compound & space group & system & theory & surface energy σ [J/m^2] \\
\hline
HoCuGe (holmium copper germanide) & P6$_{3}$mc, hexagonal & (0001) slab & r2SCAN & 1.7 \\
ullmannite NiSbS (001) surface & - & thickness t = 5.9 Å & PBEsol & 0.7 \\
TaZnAl & Amm2 & (013) surface & r2SCAN & 2.2 \\
CuPt-type PdAg (02$\bar{2}$1) surface & - & - & r2SCAN & 1.4 \\
4H-SrMnO3 & P63/mmc & (10-12) surface & r²SCAN+U & 1.3 \\
CsPt$_{3}$O$_{6}$ (cesium platinum oxide) & Cmcm, orthorhombic & (312) slab & r2SCAN & 0.3 \\
CaTiF$_{6}$ (calcium titanium fluoride) & C2/m, monoclinic & (010) slab, thickness t = 11.6 Å & LDA & 0.6 \\
LuBi(BO$_{3}$)$_{2}$ (0001) surface & R$\bar{3}$, rhombohedral & - & r2SCAN & 0.7 \\
Y$_{4}$Si$_{9}$ (yttrium silicide) & P$\bar{6}$, hexagonal & (0001) slab & r²SCAN+rVV10 & 0.8 \\
intermetallic La$_{4}$ZnGa$_{3}$ (114) surface & I4/mmm, tetragonal & La$_{4}$ZnGa$_{3}$-terminated, with La$_{4}$ZnGa$_{3}$ beneath & r2SCAN & 0.9 \\
YNiGa4 & Cmcm & (010) surface, ending in half a plane of Ga over Ga & r2SCAN & 1.1 \\
Mn2Fe5GaN8 & I4/mmm & (001) surface & r2SCAN & 1.0 \\
α-Zn$_{2}$V$_{2}$O$_{7}$ (111) surface & C2/c, monoclinic & - & r2SCAN & 0.7 \\
intermetallic TaNi$_{2}$Al$_{3}$ (110) surface & P4/mmm, tetragonal & thickness t = 6.1 Å & PET-OMat-S (machine-learned potential) & 1.8 \\
KNaSb$_{2}$Se$_{4}$ (010) surface & P2/c, monoclinic & - & r²SCAN+rVV10 & 0.3 \\
Ca$_{2}$Co$_{6}$P$_{5}$ (calcium cobalt phosphide) & I4/mmm, tetragonal & (103) slab, terminated by a half-occupied layer of Co, with a half-occupied layer of P, P, a half-occupied layer of Co and P beneath & r2SCAN & 1.5 \\